Ca3Mg2Zn in P4/mmm | r2SCAN | optical dielectric constant (real part, 633 nm) -7.0 | ε″(633 nm) 9.7
CuZn2AlTe4 in No. 82 | r2SCAN | average volume per atom 28 Å3/atom
Au3In in Pmmn | r2SCAN | volume-normalised absorption cross-section of a small spherical particle in water over 400–700 nm 21 μm²/μm³ | volume-normalised absorption cross-section of a small spherical particle in water over 700–1350 nm 1.9 μm²/μm³
glassy ZrW (atomic ratio Zr:W = 61:39) | r2SCAN (remark: a learned potential made the glass; some cells are partly ordered; this method failed its lab check) | κe + κL at 100 K 2.10 W/(m·K) | κe + κL at 150 K 2.98 W/(m·K) | κe + κL at 200 K 3.84 W/(m·K) | κe + κL at 250 K 4.69 W/(m·K) | κe + κL at 400 K 7.28 W/(m·K) | κe + κL at 500 K 9.03 W/(m·K)
La2Ni4InPb in No. 10, SL with (m, n) = (2, 2) | PET-OMat-S (machine-learned potential) | ΔEf -0.4 eV atom⁻¹
TaFeRhGa in F-43m | r2SCAN + spin-orbit coupling | Fe orbital magnetic moment (spin quantization axis along c) 0.047 Bohr magnetons | orbital moment μL of Fe for spins parallel to the a axis 0.043 Bohr magnetons
Ba6N3HBr2 in P-3m1 | r2SCAN+rVV10 shifted to the HSE06 gap | n(E ⊥ c) at 589 nm 2.49 | nc(589 nm) 2.52
CuGeAsS in No. 160 | HSE06 + spin-orbit coupling | undoped electrical conductivity over relaxation time along the a axis at 300 K 0.0010 ×10¹⁸ per Ω m s | undoped electrical conductivity over relaxation time along the a axis at 600 K 0.13 ×10¹⁸ per Ω m s | undoped electrical conductivity over relaxation time along the a axis at 900 K 0.88 ×10¹⁸ per Ω m s | σc/τ (undoped, 300 K) 0.00039 ×10¹⁸ per Ω m s | σc/τ (undoped, 600 K) 0.055 ×10¹⁸ per Ω m s | σc/τ (undoped, 900 K) 0.42 ×10¹⁸ per Ω m s
Ca6Zn2Al in No. 71 | r2SCAN | d ln M/d ln V -0.54 | bulk modulus B 28.0 GPa
C11H12Br2N2Pd in P-1 | r2SCAN + spin-orbit coupling | magnitude of the valence-band spin splitting 0.00 meV | VB spin-splitting coefficient α 0.00 eV Å | energy separation of the spin-split conduction bands 0.00 meV | CB spin-splitting coefficient α 0.00 eV Å
half-Heusler ZrCoBi | PBEsol+DMFT | maximum long-time d-shell magnetic moment in the paramagnetic phase 0.000 Bohr magnetons | largest equal-time local magnetic moment of any d shell 1.352 Bohr magnetons
Mg3In in No. 47 | r2SCAN | volume-normalised absorption cross-section of a small spherical particle in water over 400–700 nm 5.6 μm²/μm³ | volume-normalised absorption cross-section of a small spherical particle in water over 700–1350 nm 1.8 μm²/μm³
Ta2NbIr3 in No. 74 | r2SCAN | Vzz(Nb) -1.87 ×10²¹ V/m² | Nb quadrupolar coupling constant CQ (absolute value) 14.5 MHz | highest ν_NQR(Nb) 2.27 MHz
Ba2CaMgPb2 in No. 26, SL with (m, n) = (1, 1) | r2SCAN | average volume per atom 36 Å3/atom
CaLa2Pd4Ge3 in P-4m2 | r2SCAN | average volume per atom 21 Å3/atom
Mg3TeO6 in No. 146, H_i defect | r2SCAN with HSE06 band edges | PL band width W(300 K) for hole capture by the 0 state 0.82 eV